{"compound": "TiFeZn4", "space_group": "F-43m", "method": "r2SCAN meta-GGA", "energy above hull (E_hull) [meV per atom]": 77, "cohesive energy (E_coh) [eV atom⁻¹]": 2.62, "DOS(EF) [per eV per atom]": 0.38, "band-structure Sommerfeld coefficient γ_band [mJ/(mol K²)]": 5.34, "theoretical density [g/cc]": 7.24}
{"compound": "Co2NiGe", "space_group": "P4/mmm", "method": "PBEsol+DMFT", "electronic specific heat coefficient Cel/T [mJ/(mol K²)]": 44.60}